Calculated properties

We ran r²SCAN+rVV10 on K₃Mg₃Al₅Ir₄O₂₄ in P312 (remark: the magnetic order is undecided) and found that its total magnetic moment is 0.00 μB per formula unit.